Within HSE, C on Si's site in amorphous ZrSiO4 (remark: this method failed its lab check; a learned potential made the glass) is found to have a SD of the (0/-2) level above E_V over sites of 0.36 eV. Within HSE, the point defect V(O) in amorphous SiO₂ (remark: this method failed its lab check; a learned potential made the glass; HSE06 spreads holes too much in silica; often metastable) is found to have a SD of the (0/-1) level above E_V over sites of 0.28 eV. Electrons trapped by the film itself in amorphous TiO₂ was studied in HSE (remark: this method failed its lab check; a learned potential made the glass), where its SD of the (0/-1) level above E_V over sites equals 0.08 eV and its SD of the (0/-2) level above E_V over sites equals 0.10 eV. The point defect V(O) in amorphous ZnSnO₃ was studied in HSE (remark: this method failed its lab check; a learned potential made the glass; often metastable), where its SD of the (+2/+1) level above E_V over sites equals 0.16 eV. Holes trapped by the film itself in amorphous Hf₂Si₂N₂O₅ was studied in HSE (remark: this method failed its lab check in oxides; a learned potential made the glass), where its SD of the (+2/+1) level above E_V over sites equals 0.70 eV, its SD of the (+1/0) level above E_V over sites equals 0.17 eV and its SD of the (+2/0) level above E_V over sites equals 0.29 eV. P on Al's site in amorphous Al2O3 was studied in HSE (remark: this method failed its lab check; a learned potential made the glass), where its SD of the (+2/+1) level above E_V over sites equals 0.53 eV, its SD of the (+1/0) level above E_V over sites equals 0.46 eV, its SD of the (0/-1) level above E_V over sites equals 0.34 eV and its SD of the (+2/0) level above E_V over sites equals 0.21 eV. Ag on Al's site in amorphous Zr2Al2O7 was studied in HSE (remark: this method failed its lab check; a learned potential made the glass), where its SD of the (+1/0) level above E_V over sites equals 0.44 eV, its SD of the (0/-1) level above E_V over sites equals 0.40 eV, its SD of the (-1/-2) level above E_V over sites equals 0.52 eV and its SD of the (0/-2) level above E_V over sites equals 0.41 eV. Interstitial Ag in amorphous La2Hf2O7 was studied in HSE (remark: this method failed its lab check; a learned potential made the glass), where its SD of the (+2/+1) level above E_V over sites equals 0.24 eV, its SD of the (+1/0) level above E_V over sites equals 0.40 eV, its SD of the (0/-1) level above E_V over sites equals 0.34 eV and its SD of the (+1/-1) level above E_V over sites equals 0.34 eV. Te on Si's site in amorphous Si4O5N2 was studied in HSE (remark: this method failed its lab check in oxides; a learned potential made the glass; HSE06 spreads holes too much in silica; often metastable), where its SD of the (+2/+1) level above E_V over sites equals 0.54 eV.